Computed values

## Ru2Ga2Al (space group I4/mmm)
r2SCAN meta-GGA results
bulk modulus B: 192 GPa

## KNaTiO3 (space group C2/c)
r2SCAN meta-GGA results
bulk modulus B: 67 GPa

## Mo3CrB4 (space group Imm2)
r2SCAN meta-GGA results
bulk modulus B: 293 GPa

## Ruddlesden-Popper K3Zn2F7
r2SCAN meta-GGA results
bulk modulus B: 63 GPa

## Cr(SO4)2 (space group P1)
r2SCAN+U results
bulk modulus B: 46 GPa

## Ni2Pd4CuAu (space group P4/mmm)
r2SCAN meta-GGA results
bulk modulus B: 177 GPa

## pyrochlore Sc2Si2O7 (space group Fd-3m)
r2SCAN meta-GGA results
bulk modulus B: 267 GPa

## Ti2Co4GaGe (space group R-3m)
r2SCAN meta-GGA results
bulk modulus B: 195 GPa